With r2SCAN, we obtain for Pd3Sn [I4/mmm] a unit-cell volume (Z = 2) of 128.0 Å³.

Calculations on NaO [P6_3/mmc] with HSE06 yield a cell volume V of 99.31 Å³, a number of atoms in the cell of 8 and a volume per atom of 12.41 Å³.

Calculations on Ag2SiS3 [Cmc2_1] with MS1 yield a cell volume V (Z = 4) of 515.6 Å³ and a volume per atom of 21.48 Å³.

With r2SCAN, we obtain for PdNi5Se8 [F-43m] a unit-cell volume of 1012 Å³ and a number of formula units Z of 4.

Calculations on CuHg(SeO3)2 [P2_1/c] with PBE (remark: it relaxed far from the starting structure) yield a unit cell volume of 716.8 Å³ and a number of formula units Z of 4.

With r2SCAN, we obtain for Hf2CuGa2 [C2/m] a unit cell volume of 338.4 Å³ and a number of atoms in the cell of 20.

With r2SCAN, we obtain for AuCuIn2Bi4 [P3m1] a cell volume V (Z = 1) of 220.0 Å³.

Calculations on Cs3AsO4 [Fmm2] with r2SCAN yield a cell volume V (Z = 4) of 761.9 Å³.

Calculations on TiAlN2 [P4/mmm] with PET-OMAD-S (machine-learned potential) yield a unit cell volume (Z = 1) of 35.93 Å³ and a volume per atom of 8.981 Å³.

Calculations on ZrZn2 [P6_3/mmc] with r2SCAN yield a unit cell volume of 199.3 Å³, a number of atoms in the cell of 12 and a volume per atom of 16.61 Å³.

Calculations on LiBO2 [I-42d] with PBEsol yield a cell volume V (Z = 4) of 114.4 Å³.

With r2SCAN, we obtain for MgRu2Al2 [P4/mbm] a cell volume V (10 atoms) of 145.8 Å³.

Calculations on Ti3Mo2Al [P4/mmm] with MACE-MPA-0 (machine-learned potential) yield a cell volume (6 atoms) of 96.80 Å³.

With r2SCAN, we obtain for HfNbC2 [P-6m2] a unit-cell volume (4 atoms) of 55.56 Å³.

With r2SCAN, we obtain for In2Se [Pn-3m] a cell volume (Z = 2) of 308.5 Å³ and a volume per atom of 51.42 Å³.

With PBE, we obtain for Hf6C5 [C2/m] a unit cell volume of 300.3 Å³ and a number of formula units Z of 2.